First-principles data

Formula & Symmetry & Functional & Remark & Result \\
\hline
As1 Cr1 S1 & #198 & r2SCAN & - & cell volume V (12 atoms) 210.7 Å³ \\
Ag1 Al2 Cu1 Te4 & #121 & PBEsol & - & cell volume V 452.7 Å³; number of atoms in the cell 16; volume per atom 28.29 Å³ \\
Ge2 Pd3 Pt1 Si2 & #6 & PET-MAD-S 1.6 (machine-learned potential) & - & cell volume V 124.5 Å³; number of formula units Z 1; volume per atom 15.56 Å³ \\
Bi5SbS4Te5 & P3m1 & PET-OMat-S+D3(BJ) (machine-learned potential) & - & cell volume V 444.5 Å³; number of atoms in the cell 15; volume per atom 29.63 Å³ \\
Rb2VSe5 & C2 & PBEsol & not the ground state & cell volume V (Z = 2) 512.4 Å³ \\
scheelite-type barium molybdate & #88 & vdW-DF-cx & - & cell volume V 396.0 Å³; number of atoms in the cell 24 \\
Ba1 Cu4 La1 & #191 & SG4 & - & cell volume V (Z = 1) 130.2 Å³ \\
At2 Cl1 & #5 & LDA & - & cell volume V (Z = 4) 445.4 Å³ \\
Al4 Co1 & #68 & PET-OMat-S (machine-learned potential) & - & cell volume V 328.9 Å³; number of atoms in the cell 20 \\
Rb2PbSnIBr5 & Pmmm & PET-OMat-S (machine-learned potential) & - & cell volume V 434.2 Å³; number of atoms in the cell 10 \\
Nb3W & Immm & r2SCAN & - & cell volume V (8 atoms) 139.2 Å³ \\
N3 Sc1 Zn3 & #160 & r2SCAN & - & cell volume V (hexagonal axes) 239.0 Å³; number of formula units Z 3 \\
Ag1 Br3 & #166 & PET-OMAD-S (machine-learned potential) & - & cell volume V (hexagonal axes, 12 atoms) 363.9 Å³ \\
O4 Sr1 Zn3 & #8 & r2SCAN & - & cell volume V (Z = 2) 217.3 Å³ \\
Li2AgAuAs4 & P1 & PBEsol0 & - & cell volume V (8 atoms) 156.5 Å³ \\
WAu5Pd2 & Fmmm & PBEsol & - & cell volume V 516.8 Å³; number of formula units Z 4 \\
As4 Cu2 Ge1 Sn1 & #82 & r2SCAN & - & cell volume V 360.2 Å³; number of atoms in the cell 16 \\
Cu4 Si2 Y3 & #12 & r2SCAN & - & cell volume V (Z = 2) 332.3 Å³ \\
O1 Sr2 Te1 & #129 & MS-B86bl & - & cell volume V 226.3 Å³; number of formula units Z 2; volume per atom 28.28 Å³ \\
Pd2Ag2Zn & I4/mmm & r2SCAN & - & cell volume V (10 atoms) 154.3 Å³; volume per atom 15.43 Å³ \\
Al2 In2 P1 Sb3 & #25 & r2SCAN+D4 & - & cell volume V 234.5 Å³; number of atoms in the cell 8; volume per atom 29.31 Å³ \\
Co2 Nb1 Ti3 & #123 & LDA & - & cell volume V (Z = 1) 81.79 Å³; volume per atom 13.63 Å³ \\
Y3AlSb4 & R3m & BLYP & - & cell volume V (hexagonal axes, Z = 3) 985.0 Å³ \\
Zn1 Zr3 & #47 & r2SCAN & - & cell volume V 82.28 Å³; number of atoms in the cell 4 \\
C1 Ga1 Hf2 & #194 & r2SCAN+SOC & - & cell volume V 129.4 Å³; number of formula units Z 2 \\
Al4 Pd5 Y1 & #123 & PBEsol & - & cell volume V (10 atoms) 152.4 Å³ \\
K2 S2 Te1 & #36 & r2SCAN+rVV10 & - & cell volume V (20 atoms) 573.4 Å³ \\
Cs2ZrI6 & Fm-3m & PBEsol & - & cell volume V 1533 Å³; number of formula units Z 4 \\
P2 Th1 & #62 & r2SCAN & - & cell volume V 253.7 Å³; number of atoms in the cell 12 \\
Cd2Hg2ZnSe5 & Cm & vdW-DF2 & - & cell volume V 630.9 Å³; number of atoms in the cell 20 \\
B4NPSb2 & R3m & PET-MAD-S 1.6 (machine-learned potential) & - & cell volume V (hexagonal axes) 325.2 Å³; number of atoms in the cell 24 \\
B1 potassium fluoride & - & PBE+D3(BJ) & - & cell volume V (8 atoms) 153.4 Å³ \\